First-principles data

compound & space group & method & remark & result \\
\hline
SrCa$_4$Ag$_5$ & P4/mmm & WC & - & unit-cell volume 250.3 Å³; number of formula units Z 1; volume per atom 25.03 Å³ \\
Ga2AlP2Sb & I-4m2 & DFT-PBEsol & - & unit-cell volume 273.5 Å³; number of atoms in the cell 12 \\
PoSbBr & P3m1 & vdW-DF-cx & - & unit-cell volume (3 atoms) 98.47 Å³; volume per atom 32.82 Å³ \\
ScNbCoZn & P4mm & DFT-r2SCAN & doubtful: the cells may be in different spin or electronic states, so their differences needn't come from the stated change & unit-cell volume 63.08 Å³; number of atoms in the cell 4; volume per atom 15.77 Å³ \\